DFT results

PBE+D3(BJ) predicts that a two-dimensional (2D) nanosheet of Bi2SeTe2 (two monolayers in the same orientation, tellurium above selenium) has a VBM depth below vacuum of 5.1 eV.